Simulation summary

At the MACE-MPA-0 (machine-learned potential) level, Zn<sub>2</sub>HgTe<sub>3</sub> in No. 44 shows a unit cell volume (12 atoms) of 384.6 Å³. At the r²SCAN level, alpha-MnO<sub>2</sub> shows a unit cell volume (24 atoms) of 267.4 Å³. According to r²SCAN, FeAl2B2 in P4/mbm has a unit cell volume (Z = 2) of 95.30 Å³ and a volume per atom of 9.530 Å³. At the LDA level, SnSi<sub>3</sub>Ge<sub>4</sub> in No. 42 shows a unit cell volume (32 atoms) of 707.4 Å³. At the r2SCAN0 level, Y<sub>8</sub>Sr<sub>3</sub>GeF<sub>32</sub> in No. 6 shows a unit cell volume (Z = 1) of 580.8 Å³ and a volume per atom of 13.20 Å³. At the PBE level, FeMnB<sub>2</sub> in No. 11 shows a unit cell volume (Z = 2) of 65.20 Å³. According to r2SCAN+U, MnCaLi<sub>2</sub>Cl<sub>6</sub> in No. 146 has a unit cell volume (hexagonal axes) of 657.6 Å³ and a number of formula units Z of 3. According to r2SCAN+rVV10, SnGaYAg in No. 47 has a unit cell volume (4 atoms) of 84.57 Å³. According to r2SCAN+U, CrTiSbO6 in Cmm2 has a unit cell volume (36 atoms) of 385.2 Å³. At the HSE06 level, W<sub>2</sub>NbC<sub>2</sub> in No. 166 shows a unit cell volume (hexagonal axes, 15 atoms) of 177.0 Å³. According to r2SCAN+rVV10, Cd<sub>2</sub>MgSe<sub>2</sub>S in No. 36 has a unit cell volume (24 atoms) of 632.2 Å³ and a volume per atom of 26.34 Å³. According to r²SCAN, CdLi<sub>2</sub>GeSe<sub>4</sub> in No. 121 has a unit cell volume (16 atoms) of 392.4 Å³. At the PBEsol level, Pt<sub>2</sub>Li<sub>2</sub>H<sub>3</sub> in No. 47 shows a unit cell volume (7 atoms) of 63.14 Å³. According to r²SCAN, PbTh in No. 141 has a unit cell volume of 246.3 Å³, a number of formula units Z of 4 and a volume per atom of 30.78 Å³. According to r²SCAN, Sn<sub>2</sub>Ag<sub>2</sub>Ca in No. 12 has a unit cell volume of 244.9 Å³, a number of atoms in the cell of 10 and a volume per atom of 24.49 Å³. According to vdW-DF3-opt2, SnSe<sub>2</sub> in No. 166 has a unit cell volume (hexagonal axes) of 240.9 Å³, a number of formula units Z of 3 and a volume per atom of 26.76 Å³. At the r²SCAN level, YScPd2Bi2 in Pm shows a unit cell volume of 570.2 Å³ and a number of atoms in the cell of 24. At the r²SCAN level, monoclinic KBiP4O12 in #4 shows a unit cell volume (Z = 2) of 490.0 Å³. At the rev-vdW-DF2 level, Bi<sub>2</sub>O<sub>3</sub> in No. 227 shows a unit cell volume (Z = 16) of 1424 Å³ and a volume per atom of 17.80 Å³. At the r²SCAN level, CdSrRaSb<sub>2</sub> in No. 36 shows a unit cell volume (20 atoms) of 738.4 Å³. According to r²SCAN, GaInP<sub>2</sub> in No. 26 has a unit cell volume of 182.8 Å³ and a number of atoms in the cell of 8. According to r2SCANh, PbSr<sub>32</sub>Ge<sub>7</sub>N<sub>32</sub> in No. 5 has a unit cell volume of 2638 Å³ and a number of formula units Z of 2. At the PBE+D3(BJ) level, SnSiGe<sub>2</sub>S<sub>4</sub>Se<sub>4</sub> in No. 6 shows a unit cell volume of 255.8 Å³, a number of formula units Z of 1 and a volume per atom of 21.32 Å³. At the r²SCAN level, Nb<sub>2</sub>TaHf in No. 225 shows a unit cell volume (Z = 4) of 301.9 Å³ and a volume per atom of 18.87 Å³. At the PET-OMat-S (machine-learned potential) level, In<sub>2</sub>Ga<sub>3</sub>As<sub>4</sub>Bi in No. 22 shows a unit cell volume of 1120 Å³ and a number of formula units Z of 4. According to r2SCAN+U, Ni<sub>2</sub>Li<sub>5</sub>F<sub>12</sub> in No. 5 has a unit cell volume of 356.1 Å³ and a number of formula units Z of 2. According to r2SCAN+U, MoAlO<sub>3</sub> in No. 148 has a unit cell volume (hexagonal axes, 30 atoms) of 304.5 Å³. At the r²SCAN level, In<sub>3</sub>AlRh<sub>2</sub>Co<sub>2</sub>Fe<sub>4</sub>Hf<sub>4</sub> in No. 42 shows a unit cell volume of 953.8 Å³ and a number of formula units Z of 4. According to r²SCAN, HgCdGe<sub>2</sub>P<sub>3</sub>As in No. 1 has a unit cell volume of 184.9 Å³ and a number of formula units Z of 1. At the HISS+SOC level, Al5P2AsSb2 in R3m shows a unit cell volume (hexagonal axes) of 721.6 Å³ and a number of atoms in the cell of 30. At the HSE06 level, Sn<sub>6</sub>AuAg<sub>2</sub>Ni<sub>3</sub>Pd<sub>3</sub> in No. 146 shows a unit cell volume (hexagonal axes) of 810.6 Å³ and a number of formula units Z of 3. According to PET-OMAD-S (machine-learned potential), NbTa<sub>3</sub>CN<sub>3</sub> in No. 8 has a unit cell volume of 210.2 Å³ and a number of atoms in the cell of 16.